Computed values

Calculations on ScZrGa (P4/nmm, no. 129) with r²SCAN yield a formation energy from the elements of -0.43 eV/atom.

With r²SCAN, we obtain for BaCrF7 (P21/c) a rigidity modulus of 6 GPa and a modulus of elasticity in tension of 16 GPa.

Calculations on Ti₃Fe₈Ge (R3m, no. 160) with r²SCAN yield a shortest Fe–Fe bond length of 2.40 Å, a closest Ti–Fe contact distance of 2.79 Å and a closest Fe–Ge contact distance of 2.80 Å.

With r²SCAN, we obtain for a random substitutional alloy of Mg₂Ge₀.₉₄₃C₀.₀₅₇ (Fm3̄m, no. 225) a mixing energy of 22.4 meV/atom, an interaction parameter Ω of 1.245 eV per shared site, a ρ of 3.09 g cm⁻³ and a relative volume of mixing ΔV_mix/V_Vegard of 0.5 %.

With r²SCAN, we obtain for La₄ScAg₃ (Pmmm, no. 47) a mean La Bader volume of 27.1 Å³, a mean Sc Bader volume of 24.7 Å³ and a mean Ag Bader volume of 31.5 Å³.

With r²SCAN, we obtain for PtBi₂S (R3̄m, no. 166) a density of states at the Fermi level with spin-orbit coupling of 0.43 per eV per atom.

With r2SCAN+rVV10 with HSE06 band edges, we obtain for hexagonal SrAgP(101̄2) with a rutile IrO₂(101) overlayer (remark: this method failed a lab check: a barrier's change between two metals on one substrate) an n-type barrier height of 1.19 eV and a p-type barrier height of -0.24 eV.

With r2SCAN+rVV10, we obtain for Cs₃C₈ (R3̄m, no. 166) a ρ of 2.50 g cm⁻³, a ΔE vs. competing phases of 22 meV/atom and a cohesive energy of 5.87 eV/atom.

Calculations on AgAu₁₀Ga₂ (Fmmm, no. 69) with r²SCAN yield an unscreened Drude plasma energy of 5.53 eV, a lowest principal unscreened plasma frequency of 4.84 eV, a localised surface plasmon Q factor (−ε1/ε2) for 633 nm light of 1.2, a fraction of incident sunlight absorbed by an opaque specimen of 26 %, a T_lum (film thickness 10 nm) of 34 % and a width of the photon-energy range with hyperbolic dispersion of 0.00 eV.

Calculations on C₁₅H₁₅ClF₃NO₃S (P1̄, no. 2) with r2SCAN+rVV10 yield a mean C Bader volume of 8.6 Å³, a mean H Bader volume of 6.2 Å³, a mean O Bader volume of 16.6 Å³, a mean N Bader volume of 13.7 Å³, a mean S Bader volume of 25.3 Å³ and a mean Cl Bader volume of 29.8 Å³.

Calculations on Li4BiMn3O8 (R-3m) with r²SCAN yield a largest single-site spin moment (m_max) of 4.190 μB.

With r²SCAN, we obtain for Ba₃MgSi₂O₈ (P3̄, no. 147) a C15 of 2.6 GPa.

Calculations on YAuBi₂ (P4/nmm, no. 129) with r2SCAN+rVV10 yield a PDOS(EF) of yttrium 4d orbitals per eV per atom of Y of 0.31, a PDOS(EF) of gold 5d orbitals per eV per atom of Au of 0.054, a PDOS(EF) of bismuth 6s orbitals per eV per atom of Bi of 0.030 and a PDOS(EF) of bismuth 6p orbitals per eV per atom of Bi of 0.37.

Calculations on the (0001) Ba₆AgS₅ surface (P3̄m1, no. 164) with r2SCAN+rVV10 yield a γ_surf of 0.67 J m⁻².

With r²SCAN, we obtain for Ba₂Pt₄GaSn₃ (P4̄m2, no. 115) a width of the photon-energy range with hyperbolic dispersion of 0.00 eV and an average interband ε₂ between 800 and 2500 nm of 38.

With HSE06+SOC, we obtain for holes in the valence band of CaCuAsO₄ (Imma, no. 74) a thermopower at 600 K for a doping level of 1e+18 cm⁻³ of 666 uV/K, a thermopower at 600 K for a doping level of 1e+19 cm⁻³ of 468 uV/K, a thermopower at 600 K for a doping level of 1e+20 cm⁻³ of 275 uV/K and a thermopower at 600 K for a doping level of 1e+21 cm⁻³ of 112 uV/K.

With r²SCAN, we obtain for Sr₂LaY₃Bi₂Se₁₂ (Pc, no. 7) a formation energy from the elements of -1.70 eV/atom.

With r²SCAN, we obtain for Sc2TiN3 (I4/mmm) a per-atom electron population of the occupied Sc(3d) states of 1.5, a centre of gravity of the occupied Sc 3d states with respect to the Fermi energy of -4.07 eV, a per-atom electron population of the occupied Ti(3d) states of 2.3, a centre of gravity of the occupied Ti 3d states with respect to the Fermi energy of -3.86 eV, a per-atom electron population of the occupied N(2p) states of 4.2 and a centre of gravity of the occupied N 2p states with respect to the Fermi energy of -4.31 eV.

Calculations on Zr₂V₃Si₄ (P2₁/c, no. 14) with r²SCAN yield a ρ of 5.55 g cm⁻³, a ΔE vs. competing phases of -60 meV/atom, a cohesive energy of 5.73 eV/atom and a DOS(EF) of 0.47 per eV per atom.

With r²SCAN, we obtain for MgCuAl (Cmcm, no. 63) a Mg-site Vzz of -0.76 ×10²¹ V/m², an EFG asymmetry parameter η at the Mg site of 0.25, a magnitude of the Mg quadrupole coupling constant of 3.63 MHz, a Mg NQR frequency ν_NQR (highest line) of 1.08 MHz, a Cu-site Vzz of -1.03 ×10²¹ V/m² and an EFG asymmetry parameter η at the Cu site of 0.14.

Calculations on the (100) Ba₃InO surface (Pm3̄m, no. 221) (Ba₂O termination above BaIn) with r2SCAN+rVV10 yield a workfunction of 2.53 eV.

With r2SCAN+rVV10, we obtain for Pb₄HgSe₂Te₃ (R3m, no. 160) an electron band mass of 0.20 m0.

With r²SCAN, we obtain for HfB (Cmcm, no. 63) a perceptual lightness L* of 73, a CIELAB a* of 0.00, a CIELAB b* of 13 and a chroma C* of 13.

With HSE, we obtain for CdSnSSe (Pmm2, no. 25) (under 8 GPa pressure) a calculated band gap of 0.00 eV.

With r²SCAN, we obtain for Ag₂GeTe₂S (Cmc2₁, no. 36) a mean atomic volume of 28.0 Å3/atom.

Calculations on YScB₄ (Immm, no. 71) with GGA-PBEsol yield a bulk resistivity at room temperature of 11.5 μΩ-cm.

With r2SCAN+rVV10, we obtain for BaCaMgAsP (Cmc2₁, no. 36) an average on-site harmonic force constant for barium of 63 N/m, an average on-site harmonic force constant for calcium of 81 N/m, an average on-site harmonic force constant for magnesium of 92 N/m, an average on-site harmonic force constant for arsenic of 95 N/m and an average on-site harmonic force constant for phosphorus of 94 N/m.

With GGA-PBEsol, we obtain for CuNbSe₂ (Pnnm, no. 58) (compare: mixture) a volume calculated with the PBEsol functional of 18.15 Å3/atom and an E_f (PBEsol) of -0.643 eV/atom.

With HISS, we obtain for the (010) Rb₂CaZn₂Se₄ surface (C2/m, no. 12) (slab thickness = 4.1 Å) an E_vac − E_VBM of 5.30 eV.

With r2SCAN+rVV10, we obtain for amorphous Si86Zn14 oxide (remark: a learned potential made the glass) a harmonic lattice specific heat CV at 100 K of 0.263 J/g·K, a harmonic lattice specific heat CV at 150 K of 0.400 J/g·K, a harmonic lattice specific heat CV at 200 K of 0.513 J/g·K, a harmonic lattice specific heat CV at 250 K of 0.609 J/g·K, a harmonic lattice specific heat CV at 300 K of 0.689 J/g·K and a harmonic lattice specific heat CV at 400 K of 0.811 J/g·K.

Calculations on FeCu₂Al₄ (R3̄m, no. 166) with r²SCAN yield a mean atomic volume of 13.8 Å3/atom.

With r²SCAN, we obtain for Li₂BeGeS₄ (I4̄, no. 82) an incompressibility of 52 GPa.